## NaMg2GaO4 (I-42m)
optPBE-vdW results
remark: doubtful
directional harmonic mean hole mass ⟨1/mh*⟩⁻¹: 6.980 m_e

## Cd3S4Zn (No. 215)
DFT-PBEsol results
directional harmonic mean hole mass ⟨1/mh*⟩⁻¹: 0.306 m_e

## AgAuCs2P2Rb2 (No. 5)
EV93 results
directional harmonic mean hole mass ⟨1/mh*⟩⁻¹: 1.837 m_e

## CdHgSe4Zn2 (No. 121)
DFT-PBEsol results
directional harmonic mean hole mass ⟨1/mh*⟩⁻¹: 0.089 m_e
GH: 20.45 GPa
polycrystalline Young's modulus (Hill): 54.88 GPa
second-order elastic constant C11: 73.11 GPa
second-order elastic constant C12: 48.92 GPa
second-order elastic constant C13: 50.11 GPa

## CsO4Rb2Re (No. 82)
OFR2 results
directional harmonic mean hole mass ⟨1/mh*⟩⁻¹: 3.527 m_e

## 21R-SiC (R3m), +2.25% shear strain between [1-100] and [0001]
GFN1-xTB (tight binding) results
directional harmonic mean hole mass ⟨1/mh*⟩⁻¹: 0.986 m_e
elastic strain energy: 2.090 meV/atom
τ_shear: 2.637 GPa
measured: unstrained SiC (α, P63mc): hole mass 1 m_e (weighted average)

## Cd3PbSe4 (No. 121)
LAK results
directional harmonic mean hole mass ⟨1/mh*⟩⁻¹: 0.911 m_e

## Bi2SSe2 (R3m), sheet, 3 layers
r²SCAN+D3(BJ) results
directional harmonic mean hole mass ⟨1/mh*⟩⁻¹: 3.775 m_e

## F6SrTi (No. 225)
DFT-HSE06 results
remark: doubtful
directional harmonic mean hole mass ⟨1/mh*⟩⁻¹: 6.694 m_e

## BiF4 (No. 1)
r²SCAN+D3(BJ) results
directional harmonic mean hole mass ⟨1/mh*⟩⁻¹: 1.211 m_e

## CdLi2S3SiTe (No. 8)
DFT-r2SCAN results
directional harmonic mean hole mass ⟨1/mh*⟩⁻¹: 1.017 m_e
ω_max(Γ) of the simulation cell: 514.5 1/cm

## NaSrP (F-43m)
TM results
remark: doubtful
directional harmonic mean hole mass ⟨1/mh*⟩⁻¹: 1.282 m_e

## AgCuIn2S2Se2 (No. 1)
DFT-HSE06 results
directional harmonic mean hole mass ⟨1/mh*⟩⁻¹: 0.349 m_e
alloy formation enthalpy from the I-4 parent compounds AgCuIn2Se4 and AgCuIn2S4: 2.710 meV/atom

## K2MnGeF6 (R-3)
DFT-PBEsol results
directional harmonic mean hole mass ⟨1/mh*⟩⁻¹: 0.779 m_e
largest atomic spin magnetic moment: 4.505 μ_B

## Ca2CdAsSb (Cmc21)
TASK results
directional harmonic mean hole mass ⟨1/mh*⟩⁻¹: 0.501 m_e

## Bi2ClInS4 (No. 12)
vdW-DF3-opt1 results
directional harmonic mean hole mass ⟨1/mh*⟩⁻¹: 0.538 m_e

## In2SSnTe4 (No. 1)
DFT-r2SCAN results
remark: doubtful: it relaxed to a cell whose proportions differ from the given one's by over 8%
directional harmonic mean hole mass ⟨1/mh*⟩⁻¹: 0.500 m_e
GH: 7.27 GPa
polycrystalline Young's modulus (Hill): 18.45 GPa
ω_max(Γ) of the simulation cell: 324.9 1/cm
alloy formation enthalpy from the P1 parent compounds In2SnS5 and In2SnTe5: 4.037 meV/atom
Poisson's ratio (Hill): 0.269

## BaBrKSe (No. 123)
DFT-PBEsol results
remark: doubtful
directional harmonic mean hole mass ⟨1/mh*⟩⁻¹: 0.492 m_e

## LiY2O3H (Immm)
PBEsol+SOC results
directional harmonic mean hole mass ⟨1/mh*⟩⁻¹: 0.757 m_e